Computed values

With r²SCAN, we obtain for Ba2CeTcO6 (Fm-3m) a convex hull distance ΔE_hull of 0.0 meV per atom, a cohesive energy Ec of 6.07 eV atom⁻¹ and a mass density of 6.65 g/cm3.